Calculated properties

Calculations on Ca3Cu2 (P4/mbm) with DFT-r2SCAN yield an elastic tensor component C11 of 51.3 GPa, an elastic tensor component C12 of 23.8 GPa, an elastic tensor component C13 of 27.3 GPa, an elastic tensor component C33 of 45.7 GPa, an elastic tensor component C44 of 18.3 GPa and an elastic tensor component C66 of 12.1 GPa.
With r2SCAN+U, we obtain for Rb₂NaMoOF₅ (No. 42) a net spin moment of 0.00 μB/atom.
Calculations on Cs₂KMnCl₆ (No. 139) with r2SCAN+U+rVV10 yield a number of 5p electrons per cesium atom in filled states of 6.0, an occupied Cs 5p band center relative to the valence band maximum of -6.70 eV, a number of 3p electrons per potassium atom in filled states of 6.0, an occupied K 3p band center relative to the valence band maximum of -11.91 eV, a number of 3d electrons per manganese atom in filled states of 5.0 and an occupied Mn 3d band center relative to the valence band maximum of -3.87 eV.
With DFT-r2SCAN, we obtain for Hf₂NiRuSb₂ (No. 122) (evaluated at temperature T = 600 K) a lattice thermal conductivity of 5.7 W/(m K), an isotopically pure lattice thermal conductivity of 5.7 W/(m K), a κph with boundary scattering for 100 nm grains of 3.9 W/(m K), a lattice thermal diffusivity of 2.7 mm²/s, a CV/V of 2.08 MJ/(m³ K) and a heat-capacity-weighted anharmonic linewidth (% of frequency) of 1.2.
Calculations on MnS₃O₉ (No. 9) with DFT-HSE06 yield a calculated min. direct gap of 3.29 eV.
With r2SCAN+rVV10, we obtain for FrKNaBi (P-3m1) an electron density-of-states effective mass of 0.095 m_0, an effective density of states at the conduction band edge at 300 K of 7.3e+17 per cm³, a gap to the next-higher conduction band of 1.77 eV, an effective mass of holes of 2.5 m_0, a density of states effective mass of holes of 4.1 m_0 and a 300 K effective density of valence-band states NV of 2.1e+20 per cm³.
With DFT-PBEsol, we obtain for Mg₂LaInSi (No. 107) (remark: without LO-TO splitting) a highest phonon wavenumber at q = 0 (without LO–TO splitting) of 307 cm-1.
Calculations on MoSb₂S (No. 2) with DFT-r2SCAN yield an incompressibility of 48 GPa.
With r2SCAN+rVV10, we obtain for C20H18Fe3N4O18 (P-1) an incompressibility of 45 GPa.
Calculations on La₃ZrAs₄ (No. 65) with r2SCAN+rVV10 yield an ε2^inter(3 eV) of 10 and an ε2^inter(5 eV) of 8.8.
With DFT-PBEsol, we obtain for TaNb4VC3 (P3m1) an incompressibility of 235 GPa.
Calculations on Ca₂Ir₃PdSn₄ (No. 115) with DFT-r2SCAN yield a DOS(EF) of 0.65 per eV per atom.
With DFT-PBEsol, we obtain for MgZrIrIn (No. 216) an incompressibility of 142 GPa.
Calculations on CuFeSb (R3m) with DFT-PBEsol yield an incompressibility of 110 GPa.
Calculations on Co3Ni4 (C2/m) with mBEEF (remark: doubtful: it includes the strain energy of another functional's geometry) yield a formation enthalpy of -0.04 eV/atom.
With r2SCAN+rVV10, we obtain for SiF4 (I-43m) (remark: without LO-TO splitting) a highest phonon wavenumber at q = 0 (without LO–TO splitting) of 978 cm-1.
Calculations on HfCo₈ (No. 139) with DFT-PBEsol yield a minimum eigenvalue of the electron-phonon resistivity tensor ρe-ph at 300 K of 10.44 μΩ·cm, a mean spin polarization of the phonon-limited electrical conductivity of 87 %, a magnitude of the average transport spin polarization (electron–phonon scattering only) of 87 % and a phonon-limited current spin polarization P, maximized over direction of 92 %.
Calculations on K₂AlO₂F (No. 164) with DFT-PBEsol yield an effective mass of electrons of 0.43 m_0.
With r2SCAN+rVV10 and r2SCAN, we obtain for Ag₂CdSnSe₂S₂ (No. 42) a maximum e33 over all directions of 0.32 C/m2, a largest longitudinal piezoelectric charge coefficient of 9.8 pC/N, a largest piezoelectric shear constant d of 19.0 pC/N, a magnitude of the hydrostatic piezoelectric coefficient dh of 0.2 pC/N, a maximum longitudinal piezoelectric voltage coefficient g33* of 93.7 mV m/N and a max. coupling kt² of 1.3 %.
With HSE06+BSE, we obtain for α-perfluoromethane (pressure: 1.5 GPa) an EB of the lowest-lying direct exciton of 3.386 eV, a lowest optically allowed excitonic transition energy of 9.838 eV and a refractive index n at 589 nm with electron-hole interaction of 1.372.
Calculations on SrYAl₄ (No. 216) ((110) plane strained biaxially by +0.5%) with DFT-HSE06 yield a minimum optical phonon frequency ω_min at the Γ point (imaginary modes negative) of 140.5 cm-1.
With r2SCAN+U, we obtain for LiFe2Rh2IrO8 (P43212) a site magnetic moment (max.) of 3.69 Bohr magnetons, a volume magnetization μ0M of 0.00 T and an energy advantage of parallel spin alignment over the best alternative arrangement of -27 meV per magnetic atom.
With DFT-r2SCAN, we obtain for NiIr₃ (No. 65) a ⟨μ_spin(Ni)⟩ including induced moments of 1.16 Bohr magnetons.
With PET-OMAD-S (machine-learned potential), we obtain for AlB2-type hafnium diboride (-1% [1-100] uniaxial strain) an E_strain of 1.535 meV atom⁻¹ and a uniaxial stress (tension positive) of -4.925 GPa.